First-principles data

orthorhombic SnSr2S4 in Ama2, F_S center, site 4b at 0.25 0.07 0.81 by r2SCAN+rVV10 with HSE06 band edges => ZPL energy for hole capture by the -1 charge state 1.99 eV, relaxation energy for hole capture in charge state -1 0.83 eV, average phonon energy for hole capture in charge state -1 25 meV, lower bound on the HR factor for hole capture at charge -1 33.1, classical activation barrier to radiationless hole capture at a centre of charge -1 0.40 eV, emission peak energy for radiative hole capture in charge state -1 1.15 eV
orthorhombic Al4MnLa in Pmma by DFT (r2SCAN) => mean Bader charge on lanthanum atoms 1.21 e, mean Bader charge on manganese atoms -2.58 e, mean Bader charge on aluminum atoms 0.34 e
tetragonal Al4Pd8La in I4/mmm by DFT (r2SCAN) => Fermi-level DOS projected onto La 5d orbitals (per eV per La atom) 0.67, Fermi-level DOS projected onto La 4f orbitals (per eV per La atom) 0.062, Fermi-level DOS projected onto Pd 4d orbitals (per eV per Pd atom) 0.27, Fermi-level DOS projected onto Al 3p orbitals (per eV per Al atom) 0.48
KLi2Pu2O7 in C2/m by DFT (r2SCAN) => effective electron mass in the b direction 1.5 m_0, conduction-band effective mass along c 30 m_0
wurtz-kesterite SnCoLi2S4 by PBEsol+DMFT => largest paramagnetic-state d-shell local moment at long times 2.781 Bohr magnetons, largest equal-time local magnetic moment of any d shell 2.830 Bohr magnetons
tetragonal MnCuAs in P4/nmm, -2% biaxial strain in the (001) plane by hybrid DFT (HSE06) (remark: not the ground state; doubtful: it relaxed to a cell whose proportions differ from the given one's by over 8%) => magnetic moment per atom 1.61 μB per atom
tetragonal VLiBeO4 in I-4, +1.5% biaxial strain in the (100) plane by hybrid DFT (HSE06) => theoretical minimum direct band gap 5.307 eV
HfGeO4 in I41md by DFT (r2SCAN) => bulk modulus B0 225 GPa [measured: HfGeO4 (I41/a): bulk modulus = 242 GPa]
rhombohedral InAg2CuY4 in R-3m, on the lattice of La4CuAg2In by DFT (r2SCAN) => DOS near EF (about ±0.2 eV) 0.792 states/eV per atom
monoclinic CrSbTe4 in C2/m by r2SCAN+rVV10 => theoretical fundamental gap including spin–orbit effects 0.00 eV
cubic AgPdZrMg in F-43m by DFT (PBEsol) (remark: without LO-TO splitting) => top zone-centre optical mode 251 1/cm
tetragonal Ag4Cu3 in I4mm by DFT (r2SCAN) => ε″ (interband, 3 eV) 4.8, ε″ (interband, 5 eV) 4.2